Compound, Space group, Method, Theoretical direct band gap [eV], Theoretical E_gap with SO coupling [eV]
monoclinic CsSc(CO3)2, "C2/c, #15", HSE06, 5.76, 5.47